{"formula": "Hf3CN2", "sg": "Immm", "xc": "DFT (r2SCAN)", "unit cell volume (12 atoms) [Å³]": 142.8, "volume per atom [Å³]": 11.90}
{"formula": "HgCaAs", "sg": "P6_3/mmc, hexagonal", "xc": "DFT (PBE)", "unit cell volume [Å³]": 146.2, "number of atoms in the cell": 6}